When hexagonal BeFe3Ti3Ge2 (space group P-62m) is calculated with r²SCAN, the unit cell volume (9 atoms) is 119.7 Å³. We ran r2SCAN+rVV10 on tetragonal HfRb2Br5F (space group I4mm) and found that its volume of the unit cell is 571.7 Å³ and its number of atoms in the cell is 18. We ran GGA-PBE on DyH2 (space group Fm-3m) and found that its unit cell volume is 140.8 Å³, its number of formula units Z is 4 and its volume per atom is 11.73 Å³. We ran OFR2 on tetragonal AgFe2Ti3 (space group P4/mmm) and found that its cell volume V is 83.64 Å³, its number of atoms in the cell is 6 and its volume per atom is 13.94 Å³. When CuIn4ScO8 (space group F-43m) is calculated with MACE-MPA-0 (machine-learned potential), the volume of the conventional unit cell is 756.0 Å³ and the number of formula units Z is 4. We ran PET-OMAD-S (machine-learned potential) on triclinic Ga4Te5S (space group P1) and found that its conventional cell volume is 292.1 Å³ and its number of formula units Z is 1. When orthorhombic Pd3Cs2Se4 (space group Fmmm) is calculated with r2SCANh, the unit cell volume (36 atoms) is 1060 Å³. We ran PET-OMat-S+D3(BJ) (machine-learned potential) on Ga2AlInP3As (space group Cm) and found that its unit cell volume is 353.5 Å³ and its number of formula units Z is 2. When tetragonal Al3AgAs2Se2 (space group P-4m2) is calculated with r²SCAN, the unit cell volume (Z = 1) is 190.4 Å³. We ran r²SCAN on B2 RuTi (space group Pm-3m) and found that its volume of the unit cell is 28.93 Å³, its number of atoms in the cell is 2 and its volume per atom is 14.47 Å³. We ran PET-OMAD-S (machine-learned potential) on cubic ordered NaI0.25Br0.75 (space group Pm-3m) and found that its volume of the unit cell (8 atoms) is 223.8 Å³. When rhombohedral Rh3Ta (space group R-3m) is calculated with mBEEF, the conventional cell volume (hexagonal axes, 12 atoms) is 169.5 Å³ and the volume per atom is 14.12 Å³. When IrTeS2 (space group C2/m) is calculated with PET-OMAD-S (machine-learned potential), the volume of the unit cell (Z = 2) is 168.6 Å³. When orthorhombic Cd6S4TeSe (space group C222) is calculated with GGA-PBE, the unit cell volume is 676.0 Å³ and the number of formula units Z is 2. We ran r²SCAN on RbNa2VO4 (space group I-42m) and found that its unit cell volume is 250.1 Å³, its number of atoms in the cell is 16 and its volume per atom is 15.63 Å³. We ran MACE-MPA-0 (machine-learned potential) on trigonal ZnMgO2 (space group P3m1) and found that its conventional cell volume is 49.04 Å³ and its number of formula units Z is 1.